First-principles data

According to r²SCAN with spin–orbit coupling, CsP₃O₈ [P-3] has a hole-band spin splitting of 0.00 meV, a coefficient α of the SOC-induced valence-band spin splitting of 0.00 eV Å, a spin splitting Δ_CB of 0.00 meV and a spin-splitting parameter α of the conduction band of 0.00 eV Å.
At the r²SCAN with spin–orbit coupling level, La2(C3H2O6)3·6H2O [R32] shows a hole-band spin splitting of 10 meV and a spin splitting Δ_CB of 0.00 meV.
According to r²SCAN with spin–orbit coupling, ZnMgGe₂O₆ [C2/c] has a hole-band spin splitting of 0.00 meV, a coefficient α of the SOC-induced valence-band spin splitting of 0.00 eV Å, a spin splitting Δ_CB of 0.00 meV and a spin-splitting parameter α of the conduction band of 0.00 eV Å.
According to r²SCAN with spin–orbit coupling, CsBC₂F₈ [P2₁/m] has a hole-band spin splitting of 0.00 meV, a coefficient α of the SOC-induced valence-band spin splitting of 0.00 eV Å, a spin splitting Δ_CB of 0.00 meV and a spin-splitting parameter α of the conduction band of 0.00 eV Å.
At the r²SCAN with spin–orbit coupling level, Ti₂CaO₅ [Cmcm] shows a hole-band spin splitting of 0.00 meV, a coefficient α of the SOC-induced valence-band spin splitting of 0.00 eV Å, a spin splitting Δ_CB of 0.00 meV and a spin-splitting parameter α of the conduction band of 0.00 eV Å.
At the r²SCAN with spin–orbit coupling level, Fr2KAl3F12 [R-3m] shows a hole-band spin splitting of 0.00 meV, a coefficient α of the SOC-induced valence-band spin splitting of 0.00 eV Å, a spin splitting Δ_CB of 0.00 meV and a spin-splitting parameter α of the conduction band of 0.00 eV Å.
According to r²SCAN with spin–orbit coupling, Hf₂La₂O₇ [Cmc2₁] has a hole-band spin splitting of 8 meV, a coefficient α of the SOC-induced valence-band spin splitting of 0.13 eV Å, a spin splitting Δ_CB of 0.00 meV and a spin-splitting parameter α of the conduction band of 0.09 eV Å.
At the r²SCAN with spin–orbit coupling level, NaClF₄ [I-4m2] shows a hole-band spin splitting of 0.00 meV and a spin splitting Δ_CB of 0.00 meV.
According to r²SCAN with spin–orbit coupling, C₄H₈Br₂CdO₄Pb₂ [P-1] has a hole-band spin splitting of 0.00 meV, a coefficient α of the SOC-induced valence-band spin splitting of 0.00 eV Å, a spin splitting Δ_CB of 0.00 meV and a spin-splitting parameter α of the conduction band of 0.00 eV Å.
At the r²SCAN with spin–orbit coupling level, K3InO3 [P-1] shows a hole-band spin splitting of 0.00 meV, a coefficient α of the SOC-induced valence-band spin splitting of 0.00 eV Å, a spin splitting Δ_CB of 0.00 meV and a spin-splitting parameter α of the conduction band of 0.00 eV Å.
According to r²SCAN with spin–orbit coupling, C₇H₁₆N₂O₄S [P-1] has a hole-band spin splitting of 0.00 meV, a coefficient α of the SOC-induced valence-band spin splitting of 0.00 eV Å, a spin splitting Δ_CB of 0.00 meV and a spin-splitting parameter α of the conduction band of 0.00 eV Å.
According to r²SCAN with spin–orbit coupling, Hf₁₅CaO₃₁ [P1] has a hole-band spin splitting of 0.00 meV and a spin splitting Δ_CB of 0.00 meV.
At the r²SCAN with spin–orbit coupling level, VOF₃ [Cmc2₁] shows a hole-band spin splitting of 2 meV and a spin splitting Δ_CB of 27 meV.
At the r²SCAN with spin–orbit coupling level, C₃HF₆KO₄S₂ [C2/c] shows a hole-band spin splitting of 0.00 meV, a coefficient α of the SOC-induced valence-band spin splitting of 0.00 eV Å, a spin splitting Δ_CB of 0.00 meV and a spin-splitting parameter α of the conduction band of 0.00 eV Å.
At the r²SCAN with spin–orbit coupling level, InF₃ [Pm-3m] shows a hole-band spin splitting of 0.00 meV, a coefficient α of the SOC-induced valence-band spin splitting of 0.00 eV Å, a spin splitting Δ_CB of 0.00 meV and a spin-splitting parameter α of the conduction band of 0.00 eV Å.
According to r²SCAN with spin–orbit coupling, Ca₂TeO₅ [C2/c] has a hole-band spin splitting of 0.00 meV, a coefficient α of the SOC-induced valence-band spin splitting of 0.00 eV Å, a spin splitting Δ_CB of 0.00 meV and a spin-splitting parameter α of the conduction band of 0.00 eV Å.
According to r²SCAN with spin–orbit coupling, ZnInBrCl2 [P21/m] has a hole-band spin splitting of 0.00 meV, a coefficient α of the SOC-induced valence-band spin splitting of 0.00 eV Å, a spin splitting Δ_CB of 0.00 meV and a spin-splitting parameter α of the conduction band of 0.00 eV Å.
At the r²SCAN with spin–orbit coupling level, orthorhombic Cs₂SO₄ shows a hole-band spin splitting of 0.00 meV, a coefficient α of the SOC-induced valence-band spin splitting of 0.00 eV Å, a spin splitting Δ_CB of 0.00 meV and a spin-splitting parameter α of the conduction band of 0.00 eV Å.
At the r²SCAN with spin–orbit coupling level, Rb2PdBr4 [P4/mmm] shows a hole-band spin splitting of 0.00 meV, a coefficient α of the SOC-induced valence-band spin splitting of 0.00 eV Å, a spin splitting Δ_CB of 0.00 meV and a spin-splitting parameter α of the conduction band of 0.00 eV Å.
According to r²SCAN with spin–orbit coupling, Rb₂S₅ [P2₁2₁2₁] has a hole-band spin splitting of 0.00 meV and a spin splitting Δ_CB of 4 meV.
At the r²SCAN with spin–orbit coupling level, Be₂LiKAs₂ [P-3m1] shows a hole-band spin splitting of 0.00 meV, a coefficient α of the SOC-induced valence-band spin splitting of 0.00 eV Å, a spin splitting Δ_CB of 0.00 meV and a spin-splitting parameter α of the conduction band of 0.00 eV Å.
According to r²SCAN with spin–orbit coupling, K₄OBrCl [Cmcm] has a hole-band spin splitting of 0.00 meV, a coefficient α of the SOC-induced valence-band spin splitting of 0.00 eV Å, a spin splitting Δ_CB of 0.00 meV and a spin-splitting parameter α of the conduction band of 0.00 eV Å.
According to r²SCAN with spin–orbit coupling, SrWON2 [Pmc21] has a hole-band spin splitting of 4 meV, a coefficient α of the SOC-induced valence-band spin splitting of 0.10 eV Å, a spin splitting Δ_CB of 15 meV and a spin-splitting parameter α of the conduction band of 0.16 eV Å.
At the r²SCAN with spin–orbit coupling level, PtK₂O₃ [P6₃/mcm] shows a hole-band spin splitting of 0.00 meV, a coefficient α of the SOC-induced valence-band spin splitting of 0.00 eV Å, a spin splitting Δ_CB of 0.00 meV and a spin-splitting parameter α of the conduction band of 0.00 eV Å.